Simulation summary

At the r2SCAN+rVV10 level, the cubic TiRu(100)/orthorhombic PtSi(100) interface shows a work of separation of 4.44 J/m², a shortest distance across of 2.33 Å and a contact potential of -1.23 eV.
According to r2SCAN+rVV10, the tetragonal TlSe(100)/cubic Ge(111) interface has a work of separation of 1.15 J/m², a shortest distance across of 2.36 Å and an interface dipole of 0.258 eV.